Computed values

formula  space group  measured  method  remark  result
Ce$_{2}$HSe$_{2}$F  P$\bar{6}$m2, #187  -  r2SCAN meta-GGA  -  energy above hull 6 meV/atom; cohesive energy 5.15 eV/atom; density 6.37 g/cm³
TlCo$_{2}$SbCl$_{8}$  C2/m, #12  -  r2SCAN+U+rVV10  -  energy above hull 101 meV/atom; density 3.65 g/cm³; formation energy with spin-orbit coupling -0.949 eV/atom
Li$_{4}$CrW$_{3}$O$_{12}$  P1, #1  -  r2SCAN+U  -  energy above hull 35 meV/atom; density 6.80 g/cm³
Tl$_{3}$HBr$_{4}$  Pmn2$_{1}$, #31  -  r2SCAN+rVV10  -  energy above hull 50 meV/atom; cohesive energy 2.65 eV/atom; density 6.36 g/cm³; formation energy with spin-orbit coupling -0.675 eV/atom
Y$_{2}$ScAlO$_{6}$  P2$_{1}$/c, #14  -  r2SCAN meta-GGA  -  energy above hull 31 meV/atom; cohesive energy 7.02 eV/atom; density 5.12 g/cm³
LiSrTmCl$_{6}$  P$\bar{3}$1c, #163  -  r2SCAN+rVV10  4f levels left out  energy above hull 8 meV/atom; density 3.36 g/cm³
HgWCl$_{4}$  P$\bar{1}$, #2  -  r2SCAN+U+rVV10  -  energy above hull 16 meV/atom; density 5.99 g/cm³
PaOBr  R$\bar{3}$m, #166  -  r2SCAN+rVV10  -  energy above hull 12 meV/atom; cohesive energy 6.39 eV/atom; density 8.14 g/cm³; formation energy with spin-orbit coupling -2.657 eV/atom
ordered AuI$_{0.25}$Cl$_{0.75}$  Cmm2, #35  -  r2SCAN+rVV10  -  energy above hull 28 meV/atom; cohesive energy 2.81 eV/atom; density 8.09 g/cm³; formation energy with spin-orbit coupling -0.201 eV/atom
Na$_{2}$FeTeO$_{6}$  R3, #146  -  r2SCAN+U  -  energy above hull 16 meV/atom; density 4.41 g/cm³; formation energy with spin-orbit coupling -1.553 eV/atom
C$_{16}$H$_{12}$N$_{2}$O  P2$_{1}$, #4  -  r2SCAN+rVV10  -  energy above hull 203 meV/atom; cohesive energy 5.32 eV/atom; density 1.51 g/cm³
Pm$_{2}$TbYN$_{4}$  P2/m, #10  -  r2SCAN meta-GGA  4f levels left out  energy above hull 13 meV/atom; density 7.85 g/cm³
V$_{2}$O(PO$_{4}$)$_{2}$  Pnma, #62  -  r2SCAN+U  -  energy above hull 64 meV/atom; density 3.13 g/cm³
HgPu(PO$_{4}$)$_{2}$  C2/m, #12  -  r2SCAN meta-GGA  -  energy above hull 0.0 meV/atom; cohesive energy 5.15 eV/atom; density 5.61 g/cm³; formation energy with spin-orbit coupling -2.389 eV/atom
Tl3CeBi2S6  C2/m, #12  -  r2SCAN+rVV10  -  energy above hull 0.0 meV/atom; cohesive energy 3.81 eV/atom; density 6.94 g/cm³; formation energy with spin-orbit coupling -0.801 eV/atom
CsPuCl$_{5}$  Immm, #71  -  r2SCAN+U  -  energy above hull 41 meV/atom; density 3.80 g/cm³
Li$_{2}$SmSbS$_{4}$  P2/m, #10  -  r2SCAN meta-GGA  4f levels left out  energy above hull 30 meV/atom; density 4.10 g/cm³; formation energy with spin-orbit coupling -1.397 eV/atom
CsYCuBr$_{6}$  P1, #1  -  r2SCAN+U+rVV10  -  energy above hull 56 meV/atom; density 4.28 g/cm³
Sr$_{2}$ScUS$_{6}$  P2$_{1}$/c, #14  -  r2SCAN meta-GGA  -  energy above hull 0.0 meV/atom; cohesive energy 5.21 eV/atom; density 4.39 g/cm³; formation energy with spin-orbit coupling -2.136 eV/atom
Hg$_{5}$In$_{2}$Se$_{8}$  I$\bar{4}$m2, #119  Hg5In2Se8 (cubic): density 7.3918 g/cm³ (from X-ray lattice parameters)  r2SCAN+rVV10  -  energy above hull 9 meV/atom; cohesive energy 2.44 eV/atom; density 7.24 g/cm³; formation energy with spin-orbit coupling -0.403 eV/atom
Li$_{8}$GeO$_{6}$  P6$_{3}$cm, #185  -  r2SCAN meta-GGA  -  energy above hull 4 meV/atom; cohesive energy 4.31 eV/atom; density 2.69 g/cm³
Na3AlS3  P21/c  -  r2SCAN meta-GGA  -  energy above hull 0.0 meV/atom; cohesive energy 3.64 eV/atom; density 2.05 g/cm³
AcCr$_{4}$Am$_{3}$O$_{12}$  Pm, #6  -  r2SCAN+U  -  energy above hull 13 meV/atom; density 9.64 g/cm³; formation energy with spin-orbit coupling -2.977 eV/atom
Ti$_{2}$NiPdSn$_{2}$  Pm, #6  -  r2SCAN meta-GGA  -  energy above hull 12 meV/atom; cohesive energy 4.70 eV/atom; density 7.50 g/cm³; formation energy with spin-orbit coupling -0.596 eV/atom
RbTlFe$_{2}$I$_{8}$  C2/m, #12  -  r2SCAN+U+rVV10  -  energy above hull 101 meV/atom; density 4.55 g/cm³; formation energy with spin-orbit coupling -0.517 eV/atom
BaLaZnNbO$_{6}$  P1, #1  -  r2SCAN meta-GGA  -  energy above hull 42 meV/atom; cohesive energy 6.09 eV/atom; density 6.65 g/cm³
K$_{3}$Ce$_{2}$DySe$_{6}$  C2/m, #12  -  r2SCAN+rVV10  4f levels left out  energy above hull 4 meV/atom; density 4.74 g/cm³; net moment without the 4f moments of Dy 0.00 μB per formula unit
Cs$_{2}$CrTe$_{3}$O$_{12}$  R$\bar{3}$m, #166  -  r2SCAN meta-GGA  -  energy above hull 0.0 meV/atom; cohesive energy 4.03 eV/atom; density 5.74 g/cm³; formation energy with spin-orbit coupling -1.476 eV/atom
RaSiN$_{2}$  Cmce, #64  -  r2SCAN meta-GGA  -  energy above hull 0.0 meV/atom; cohesive energy 5.19 eV/atom; density 7.24 g/cm³; formation energy with spin-orbit coupling -1.264 eV/atom
Li$_{7}$NpS$_{6}$  R3, #146  -  r2SCAN meta-GGA  -  energy above hull 58 meV/atom; cohesive energy 3.85 eV/atom; density 3.06 g/cm³; formation energy with spin-orbit coupling -1.481 eV/atom
PdCm$_{4}$O$_{7}$  P$\bar{1}$, #2  -  r2SCAN meta-GGA  -  energy above hull 3 meV/atom; cohesive energy 6.29 eV/atom; density 11.37 g/cm³; net moment 0.00 μB per formula unit; formation energy with spin-orbit coupling -3.011 eV/atom
NiPdNpO6  P-31c  -  r2SCAN+U  -  energy above hull 55 meV/atom; density 7.96 g/cm³; formation energy with spin-orbit coupling -1.829 eV/atom